Calculated properties

Within DFT (r2SCAN), intermetallic CaIr3 (R3m, rhombohedral) is found to have a conventional cell volume (hexagonal axes, 228 atoms) of 3878 Å³ and a volume per atom of 17.01 Å³.
intermetallic La2Sc (Cmcm, orthorhombic) was studied in DFT (LDA), where its unit cell volume (12 atoms) equals 350.7 Å³.